First-principles data

Q: What does r²SCAN+rVV10 shifted to the HSE06 gap give for monoclinic In2PbTl2Br6 (No. 12)?
A: The calculated absorption threshold measured from the band-gap energy is 0.09 eV, the threshold energy for direct absorption of 10 per micrometer is 3.29 eV, the direct-transition absorption coefficient α(589 nm) is 0.00 per μm and the ideal PCE at 0.5 μm absorber thickness (direct transitions only) is 10.5 %.

Task: estimate the r²SCAN shifted to the HSE06 gap with spin–orbit coupling result for tetragonal Bi2Ca2Ba2S (No. 139).
Answer: calculated absorption threshold measured from the band-gap energy 0.01 eV, threshold energy for direct absorption of 10 per micrometer 1.63 eV, direct-transition absorption coefficient α(589 nm) 27 per μm and ideal PCE at 0.5 μm absorber thickness (direct transitions only) 13.0 %

Task: estimate the r²SCAN+rVV10 shifted to the HSE06 gap result for rhombohedral UHgBr3 (No. 148).
Answer: calculated absorption threshold measured from the band-gap energy 0.02 eV, threshold energy for direct absorption of 10 per micrometer 2.69 eV, direct-transition absorption coefficient α(589 nm) 0.00 per μm and ideal PCE at 0.5 μm absorber thickness (direct transitions only) 11.3 %

Q: What does r²SCAN+rVV10 shifted to the HSE06 gap give for CaSc2I6 (P-1)?
A: The calculated absorption threshold measured from the band-gap energy is 0.04 eV, the threshold energy for direct absorption of 10 per micrometer is 1.14 eV, the direct-transition absorption coefficient α(589 nm) is 15 per μm and the ideal PCE at 0.5 μm absorber thickness (direct transitions only) is 29.0 %.

Q: What does r²SCAN+rVV10 shifted to the HSE06 gap give for tetragonal Pb4GeS5 (No. 79)?
A: The calculated absorption threshold measured from the band-gap energy is 0.06 eV, the threshold energy for direct absorption of 10 per micrometer is 1.94 eV, the direct-transition absorption coefficient α(589 nm) is 18 per μm and the ideal PCE at 0.5 μm absorber thickness (direct transitions only) is 29.1 %.

Task: estimate the r²SCAN+U shifted to the HSE06 gap result for tetragonal V3Ni2Ca3O12 (No. 122).
Answer: calculated absorption threshold measured from the band-gap energy 0.05 eV, threshold energy for direct absorption of 10 per micrometer 4.64 eV, direct-transition absorption coefficient α(589 nm) 1.9 per μm and ideal PCE at 0.5 μm absorber thickness (direct transitions only) 18.2 %

Q: What does r²SCAN+U+rVV10 shifted to the HSE06 gap give for V3TeI4Cl3 (Cm)?
A: The calculated absorption threshold measured from the band-gap energy is 0.02 eV, the threshold energy for direct absorption of 10 per micrometer is 1.34 eV, the direct-transition absorption coefficient α(589 nm) is 19 per μm and the ideal PCE at 0.5 μm absorber thickness (direct transitions only) is 32.4 %.

Task: estimate the r²SCAN+rVV10 shifted to the HSE06 gap result for orthorhombic TiLiRb2Sb2 (No. 72).
Answer: calculated absorption threshold measured from the band-gap energy 0.00 eV, threshold energy for direct absorption of 10 per micrometer 2.32 eV and ideal PCE at 0.5 μm absorber thickness (direct transitions only) 30.5 %

Q: What does r²SCAN shifted to the HSE06 gap give for orthorhombic PtSrS3 (No. 62)?
A: The calculated absorption threshold measured from the band-gap energy is 0.66 eV, the threshold energy for direct absorption of 10 per micrometer is 2.09 eV, the direct-transition absorption coefficient α(589 nm) is 11 per μm and the ideal PCE at 0.5 μm absorber thickness (direct transitions only) is 14.2 %.

Q: What does r²SCAN+rVV10 shifted to the HSE06 gap give for monoclinic C10H6O4 (No. 14)?
A: The calculated absorption threshold measured from the band-gap energy is 0.03 eV, the threshold energy for direct absorption of 10 per micrometer is 2.54 eV, the direct-transition absorption coefficient α(589 nm) is 0.00 per μm and the ideal PCE at 0.5 μm absorber thickness (direct transitions only) is 11.6 %.

Task: estimate the r²SCAN+rVV10 shifted to the HSE06 gap result for monoclinic ScPaSr2Sb4 (No. 10).
Answer: calculated absorption threshold measured from the band-gap energy 0.39 eV, threshold energy for direct absorption of 10 per micrometer 1.15 eV, direct-transition absorption coefficient α(589 nm) 44 per μm and ideal PCE at 0.5 μm absorber thickness (direct transitions only) 10.8 %

Q: What does r²SCAN+rVV10 shifted to the HSE06 gap give for rhombohedral PbAt2 (No. 166)?
A: The calculated absorption threshold measured from the band-gap energy is 0.37 eV, the threshold energy for direct absorption of 10 per micrometer is 2.97 eV, the direct-transition absorption coefficient α(589 nm) is 0.00 per μm and the ideal PCE at 0.5 μm absorber thickness (direct transitions only) is 13.4 %.

Q: What does r²SCAN shifted to the HSE06 gap give for triclinic Ag4NaF7 (No. 1)?
A: The calculated absorption threshold measured from the band-gap energy is 0.03 eV, the threshold energy for direct absorption of 10 per micrometer is 1.84 eV, the direct-transition absorption coefficient α(589 nm) is 43 per μm and the ideal PCE at 0.5 μm absorber thickness (direct transitions only) is 26.2 %.

Q: What does r²SCAN+rVV10 shifted to the HSE06 gap give for Ba3GeI2 (Fddd)?
A: The calculated absorption threshold measured from the band-gap energy is 0.13 eV, the threshold energy for direct absorption of 10 per micrometer is 1.23 eV, the direct-transition absorption coefficient α(589 nm) is 19 per μm and the ideal PCE at 0.5 μm absorber thickness (direct transitions only) is 16.8 %.

Q: What does r²SCAN+rVV10 shifted to the HSE06 gap give for RaTe3 (P-421m)?
A: The calculated absorption threshold measured from the band-gap energy is 0.19 eV, the threshold energy for direct absorption of 10 per micrometer is 2.21 eV, the direct-transition absorption coefficient α(589 nm) is 6.2 per μm and the ideal PCE at 0.5 μm absorber thickness (direct transitions only) is 24.3 %.

Q: What does r²SCAN shifted to the HSE06 gap give for monoclinic AuTeO4 (No. 12)?
A: The calculated absorption threshold measured from the band-gap energy is 0.06 eV, the threshold energy for direct absorption of 10 per micrometer is 3.44 eV, the direct-transition absorption coefficient α(589 nm) is 3.9 per μm and the ideal PCE at 0.5 μm absorber thickness (direct transitions only) is 29.0 %.

Task: estimate the r²SCAN+U shifted to the HSE06 gap result for tetragonal Fe8CoZn3O16 (No. 115).
Answer: calculated absorption threshold measured from the band-gap energy 0.90 eV, threshold energy for direct absorption of 10 per micrometer 3.61 eV, direct-transition absorption coefficient α(589 nm) 0.00 per μm and ideal PCE at 0.5 μm absorber thickness (direct transitions only) 4.9 %

Q: What does r²SCAN shifted to the HSE06 gap with spin–orbit coupling give for RbKBi2S4 (C2)?
A: The calculated absorption threshold measured from the band-gap energy is 0.28 eV, the threshold energy for direct absorption of 10 per micrometer is 2.57 eV, the direct-transition absorption coefficient α(589 nm) is 0.53 per μm and the ideal PCE at 0.5 μm absorber thickness (direct transitions only) is 17.8 %.